crystal & symmetry & case & functional & remark & result & experiment \\
\hline
rhombohedral lanthanum gallium oxide & R$\bar{3}$c & - & r²SCAN+D3(BJ) & - & orientationally averaged electronic relative permittivity ε$_{r}$,∞ 4.641; orientationally averaged refractive index in the long-wavelength limit 2.154; extraordinary minus ordinary refractive index -0.051 & - \\
monoclinic calcium metaniobate & C2/m & - & PBEsol & - & orientationally averaged electronic relative permittivity ε$_{r}$,∞ 4.290; orientationally averaged refractive index in the long-wavelength limit 2.071 & CaNb2O6 (fersmite, Pbcn): refractive index = 2.19 (at 589 nm, greatest principal value, natural mineral, about 6 wt% rare-earth oxides and 2 wt% TiO2) \\
KLi2PS4 & I-42m & on the lattice of KLi2AsS4 & AK13 & - & orientationally averaged electronic relative permittivity ε$_{r}$,∞ 3.188; orientationally averaged refractive index in the long-wavelength limit 1.786; extraordinary minus ordinary refractive index 0.000 & - \\
Ca3CdO4 & Pmmm & - & LDA & - & orientationally averaged electronic relative permittivity ε$_{r}$,∞ 4.375; orientationally averaged refractive index in the long-wavelength limit 2.092 & - \\
InAlPAs & P3m1 & - & PBEsol & doubtful & orientationally averaged electronic relative permittivity ε$_{r}$,∞ 10.35; orientationally averaged refractive index in the long-wavelength limit 3.216 & - \\
tetragonal Ba$_{4}$PTe$_{2}$I & I4/mmm & - & r²SCAN & doubtful & orientationally averaged electronic relative permittivity ε$_{r}$,∞ 5.580; orientationally averaged refractive index in the long-wavelength limit 2.362 & - \\
monoclinic disilicon trioxide & P2$_{1}$/c & - & PBEsol & doubtful & orientationally averaged electronic relative permittivity ε$_{r}$,∞ 6.769; orientationally averaged refractive index in the long-wavelength limit 2.602 & Si2O3 (phase not stated): refractive index = 1.55 (film, at 1000 nm) \\
monoclinic AlGaV$_{2}$O$_{8}$ & C2/m & - & r²SCAN+D3(BJ)-ATM & - & orientationally averaged electronic relative permittivity ε$_{r}$,∞ 4.015; orientationally averaged refractive index in the long-wavelength limit 2.004 & - \\
Au8SF6 & R-3 & - & AK13 & doubtful & orientationally averaged electronic relative permittivity ε$_{r}$,∞ 8.454; orientationally averaged refractive index in the long-wavelength limit 2.908 & - \\
tetragonal AgZnPS$_{4}$ & I$\bar{4}$ & - & GAM & - & orientationally averaged electronic relative permittivity ε$_{r}$,∞ 5.222; orientationally averaged refractive index in the long-wavelength limit 2.285; extraordinary minus ordinary refractive index 0.020 & - \\
monoclinic BaSrBiTaO$_{6}$ & Cm & - & r²SCAN+D3(BJ) & - & orientationally averaged electronic relative permittivity ε$_{r}$,∞ 5.035; orientationally averaged refractive index in the long-wavelength limit 2.244 & - \\
orthorhombic SrSbNO$_{2}$ & Ima2 & - & PBEsol & doubtful & orientationally averaged electronic relative permittivity ε$_{r}$,∞ 7.337; orientationally averaged refractive index in the long-wavelength limit 2.709 & - \\
rhombohedral Ca$_{2}$AuO$_{2}$Br & R$\bar{3}$m & (0001) biaxial strain, ε = -3% & r²SCAN+D3(BJ) & - & orientationally averaged electronic relative permittivity ε$_{r}$,∞ 4.165; orientationally averaged refractive index in the long-wavelength limit 2.041; extraordinary minus ordinary refractive index -0.065 & - \\
orthorhombic Fr$_{4}$CuBr$_{3}$ & Cmmm & - & r²SCAN+D3(BJ) & - & orientationally averaged electronic relative permittivity ε$_{r}$,∞ 3.018; orientationally averaged refractive index in the long-wavelength limit 1.737 & - \\
orthorhombic SrAlGaTe$_{4}$ & I222 & - & r²SCAN & - & orientationally averaged electronic relative permittivity ε$_{r}$,∞ 7.133; orientationally averaged refractive index in the long-wavelength limit 2.671 & - \\
rhombohedral Sr$_{2}$TiPbO$_{6}$ & R$\bar{3}$ & - & r²SCAN & - & orientationally averaged electronic relative permittivity ε$_{r}$,∞ 5.229; orientationally averaged refractive index in the long-wavelength limit 2.287; extraordinary minus ordinary refractive index -0.029 & - \\